Ag2MgTeS4 in No. 74 was studied in r2SCAN meta-GGA (remark: metallic, and in good metals electrons carry most of the heat), where its bulk modulus divided by modulus of rigidity equals 2.89, its longitudinal sound velocity v_L equals 4.56 km/s, its S-wave velocity V_S equals 2.22 km/s, its average sound velocity equals 2.49 km/s, its θ_Debye equals 275 K and its glass limit of κ_lat equals 0.68 W/(m K).

Sc3Ni11Ge4 in No. 194 was studied in r2SCAN meta-GGA (remark: metallic, and in good metals electrons carry most of the heat), where its bulk modulus divided by modulus of rigidity equals 2.48, its longitudinal sound velocity v_L equals 5.74 km/s, its S-wave velocity V_S equals 2.94 km/s, its average sound velocity equals 3.29 km/s, its θ_Debye equals 417 K and its glass limit of κ_lat equals 1.2 W/(m K).

Within r2SCAN meta-GGA, Ni3Cu3Zn2B in No. 189 (remark: metallic, and in good metals electrons carry most of the heat) is found to have a bulk modulus divided by modulus of rigidity of 2.89, a longitudinal sound velocity v_L of 5.31 km/s, a S-wave velocity V_S of 2.58 km/s, an average sound velocity of 2.90 km/s, a θ_Debye of 390 K and a glass limit of κ_lat of 1.2 W/(m K).

Within r2SCAN meta-GGA, Ca2Au4Ga3Sn in No. 115 (remark: metallic, and in good metals electrons carry most of the heat) is found to have a bulk modulus divided by modulus of rigidity of 4.30, a longitudinal sound velocity v_L of 3.33 km/s, a S-wave velocity V_S of 1.40 km/s, an average sound velocity of 1.59 km/s, a θ_Debye of 171 K and a glass limit of κ_lat of 0.45 W/(m K).

Within r2SCAN meta-GGA, Zr3AgO in No. 63 (remark: metallic, and in good metals electrons carry most of the heat) is found to have a bulk modulus divided by modulus of rigidity of 2.25, a longitudinal sound velocity v_L of 5.51 km/s, a S-wave velocity V_S of 2.91 km/s, an average sound velocity of 3.26 km/s, a θ_Debye of 373 K and a glass limit of κ_lat of 0.93 W/(m K).

zeta′-Ag2Ga was studied in r2SCAN meta-GGA (remark: metallic, and in good metals electrons carry most of the heat), where its bulk modulus divided by modulus of rigidity equals 3.51, its longitudinal sound velocity v_L equals 3.78 km/s, its S-wave velocity V_S equals 1.72 km/s, its average sound velocity equals 1.93 km/s, its θ_Debye equals 225 K and its glass limit of κ_lat equals 0.61 W/(m K).

Ta3GaSi in No. 65 was studied in r2SCAN meta-GGA (remark: metallic, and in good metals electrons carry most of the heat), where its bulk modulus divided by modulus of rigidity equals 1.67, its longitudinal sound velocity v_L equals 5.36 km/s, its S-wave velocity V_S equals 3.09 km/s, its average sound velocity equals 3.43 km/s, its θ_Debye equals 405 K and its glass limit of κ_lat equals 1.0 W/(m K).

Within r2SCAN meta-GGA, MnPtZn2 in No. 59 (remark: metallic, and in good metals electrons carry most of the heat) is found to have a bulk modulus divided by modulus of rigidity of 2.53, a longitudinal sound velocity v_L of 4.39 km/s, a S-wave velocity V_S of 2.23 km/s, an average sound velocity of 2.50 km/s, a θ_Debye of 308 K and a glass limit of κ_lat of 0.84 W/(m K).

Within r2SCAN meta-GGA, Sr3CaZn8 in R3m (remark: metallic, and in good metals electrons carry most of the heat) is found to have a bulk modulus divided by modulus of rigidity of 1.80, a longitudinal sound velocity v_L of 3.84 km/s, a S-wave velocity V_S of 2.17 km/s, an average sound velocity of 2.41 km/s, a θ_Debye of 258 K and a glass limit of κ_lat of 0.59 W/(m K).

Within r2SCAN meta-GGA, Sr4Hf3SnO12 in No. 2 is found to have a bulk modulus divided by modulus of rigidity of 1.77, a longitudinal sound velocity v_L of 6.31 km/s, a S-wave velocity V_S of 3.58 km/s, an average sound velocity of 3.98 km/s, a θ_Debye of 497 K and a glass limit of κ_lat of 1.3 W/(m K).

La2PdPt3Ge4 in P-4m2 was studied in r2SCAN meta-GGA (remark: metallic, and in good metals electrons carry most of the heat), where its bulk modulus divided by modulus of rigidity equals 3.06, its longitudinal sound velocity v_L equals 4.22 km/s, its S-wave velocity V_S equals 2.01 km/s, its average sound velocity equals 2.26 km/s, its θ_Debye equals 251 K and its glass limit of κ_lat equals 0.63 W/(m K).

K2Cr2O7 in No. 15 was studied in r2SCAN meta-GGA, where its bulk modulus divided by modulus of rigidity equals 2.16, its longitudinal sound velocity v_L equals 3.75 km/s, its S-wave velocity V_S equals 2.01 km/s, its average sound velocity equals 2.24 km/s, its θ_Debye equals 264 K and its glass limit of κ_lat equals 0.68 W/(m K).

Within r2SCAN meta-GGA, Ba3Mo2O6N2 in No. 166 is found to have a bulk modulus divided by modulus of rigidity of 2.40, a longitudinal sound velocity v_L of 4.64 km/s, a S-wave velocity V_S of 2.40 km/s, an average sound velocity of 2.69 km/s, a θ_Debye of 311 K and a glass limit of κ_lat of 0.79 W/(m K).

Within r2SCAN meta-GGA, Sr2(PO4)I in No. 14 is found to have a bulk modulus divided by modulus of rigidity of 1.86, a longitudinal sound velocity v_L of 3.73 km/s, a S-wave velocity V_S of 2.09 km/s, an average sound velocity of 2.32 km/s, a θ_Debye of 255 K and a glass limit of κ_lat of 0.60 W/(m K).

Within r2SCAN meta-GGA, K2BaMo2O8 in No. 166 is found to have a bulk modulus divided by modulus of rigidity of 2.42, a longitudinal sound velocity v_L of 3.94 km/s, a S-wave velocity V_S of 2.03 km/s, an average sound velocity of 2.28 km/s, a θ_Debye of 263 K and a glass limit of κ_lat of 0.67 W/(m K).

KB21H18 in C2 was studied in r2SCAN meta-GGA, where its bulk modulus divided by modulus of rigidity equals 2.08, its longitudinal sound velocity v_L equals 3.57 km/s, its S-wave velocity V_S equals 1.93 km/s, its average sound velocity equals 2.15 km/s, its θ_Debye equals 304 K and its glass limit of κ_lat equals 0.93 W/(m K).

Within r2SCAN meta-GGA, SrO in No. 194 is found to have a bulk modulus divided by modulus of rigidity of 1.85, a longitudinal sound velocity v_L of 5.53 km/s, a S-wave velocity V_S of 3.10 km/s, an average sound velocity of 3.45 km/s, a θ_Debye of 400 K and a glass limit of κ_lat of 0.99 W/(m K). When SrO (phase not stated) is measured, the transverse speed of sound is 3.584 km/s (80 K, Hill average of single-crystal elastic constants). When SrO (rock salt, Fm-3m) is measured, the longitudinal speed of sound is 5.77 km/s (polycrystal) and the Debye temperature is 446 K (calorimetric, from very high temperature heat capacity).

HfTaCo2Ir2Zn2 in P-4m2 was studied in r2SCAN meta-GGA (remark: metallic, and in good metals electrons carry most of the heat), where its bulk modulus divided by modulus of rigidity equals 2.83, its longitudinal sound velocity v_L equals 4.60 km/s, its S-wave velocity V_S equals 2.25 km/s, its average sound velocity equals 2.53 km/s, its θ_Debye equals 310 K and its glass limit of κ_lat equals 0.86 W/(m K).

Within r2SCAN meta-GGA, Mg4Pt2InAl in No. 187 (remark: metallic, and in good metals electrons carry most of the heat) is found to have a bulk modulus divided by modulus of rigidity of 2.14, a longitudinal sound velocity v_L of 4.67 km/s, a S-wave velocity V_S of 2.51 km/s, an average sound velocity of 2.80 km/s, a θ_Debye of 314 K and a glass limit of κ_lat of 0.76 W/(m K).

Within r2SCAN meta-GGA, La2MgZn3Ga4 in No. 115 (remark: metallic, and in good metals electrons carry most of the heat) is found to have a bulk modulus divided by modulus of rigidity of 1.65, a longitudinal sound velocity v_L of 4.53 km/s, a S-wave velocity V_S of 2.62 km/s, an average sound velocity of 2.91 km/s, a θ_Debye of 318 K and a glass limit of κ_lat of 0.73 W/(m K).

Ba3SrS in No. 221 was studied in r2SCAN+rVV10 (remark: metallic, and in good metals electrons carry most of the heat), where its bulk modulus divided by modulus of rigidity equals 1.76, its longitudinal sound velocity v_L equals 3.04 km/s, its S-wave velocity V_S equals 1.73 km/s, its average sound velocity equals 1.92 km/s, its θ_Debye equals 154 K and its glass limit of κ_lat equals 0.26 W/(m K).

Sr4Ag3Al in No. 25 was studied in r2SCAN meta-GGA (remark: metallic, and in good metals electrons carry most of the heat), where its bulk modulus divided by modulus of rigidity equals 2.50, its longitudinal sound velocity v_L equals 3.10 km/s, its S-wave velocity V_S equals 1.58 km/s, its average sound velocity equals 1.77 km/s, its θ_Debye equals 166 K and its glass limit of κ_lat equals 0.34 W/(m K).

LaMg3P3 in No. 194 was studied in r2SCAN meta-GGA, where its bulk modulus divided by modulus of rigidity equals 1.63, its longitudinal sound velocity v_L equals 6.19 km/s, its S-wave velocity V_S equals 3.60 km/s, its average sound velocity equals 3.99 km/s, its θ_Debye equals 414 K and its glass limit of κ_lat equals 0.91 W/(m K).

Within r2SCAN meta-GGA, Mg8PdIn2 in No. 139 (remark: metallic, and in good metals electrons carry most of the heat) is found to have a bulk modulus divided by modulus of rigidity of 1.80, a longitudinal sound velocity v_L of 4.82 km/s, a S-wave velocity V_S of 2.72 km/s, an average sound velocity of 3.03 km/s, a θ_Debye of 324 K and a glass limit of κ_lat of 0.74 W/(m K).